Simulation summary

Ni$_{3}$ScN (Pm-3m, no. 221) was studied in r²SCAN, where its magnetic moment equals 0.00 μB per atom. PbAgY (P-62m, no. 189) was studied in GGA-PBE, where its lattice constant a equals 7.554 Å, its lattice constant c equals 4.567 Å, its density equals 8.918 g/cm³, its mean distance to the nearest neighbour equals 3.008 Å and its mean distance from Pb to its 9 nearest neighbours equals 3.083 Å. bcc Mo (+1.5% shear deformation between [001] and [110]) was studied in GGA-PBEsol (remark: doubtful), where its energy relative to the unstrained cell equals 1.319 meV/atom. Within r²SCAN, VTiAs$_{2}$ (P-3m1, no. 164) is found to have a volume of 17.3 Å³ per atom. Within r²SCAN, VFe$_{2}$O$_{4}$ (Imma, no. 74) is found to have a volume of 10.5 Å³ per atom. KAuS$_{2}$H$_{2}$ (C2, no. 5) was studied in r²SCAN+rVV10, where its formation energy equals -0.50 eV per atom. KO$_{3}$Br (R3m, no. 160) was studied in r²SCAN, where its lattice constant a equals 5.954 Å, its density equals 3.304 g/cm³, its mean distance to the nearest neighbour equals 1.915 Å, its shortest distance from K to its first shell of neighbours equals 2.880 Å and its longest distance from K to its first shell of neighbours equals 3.040 Å. Experiment gives KO3Br (R3m) a = 6.011, c = 8.152 Å and a density of 3.27 g/cm³. TbPt2Al (Pnma) was studied in GGA-PBE, where its density equals 12.86 g/cm³ and its states at Fermi level equals 0.50 per eV per atom. CuI:Li (N_Li = 10^16.5 cm⁻³, T$_{growth}$ = 350 °C, anion share = 0.75) was studied in VASP (PBEsol with hybrid band edges), where its log10 of the holes per cm³ equals 19.14 and its acceptor level equals 0.150 eV. Within PET-OMAD-S (machine-learned potential), KO (P6$_{3}$/mmc, no. 194) is found to have an elastic constant C44 of 18.27 GPa, a Poisson's ratio (Hill average) of 0.319, a longitudinal speed of sound in a polycrystal of 4.521 km/s, a transverse speed of sound in a polycrystal of 2.329 km/s and an elastic Debye temperature of 298.3 K. Within PET-OMat-S (machine-learned potential), RuCuAg$_{2}$ (P3m1, no. 156) is found to have a bulk modulus of 139 GPa. Within HSE, AuK$_{2}$As (Cmcm, no. 63) is found to have a volume of 30.3 Å³ per atom.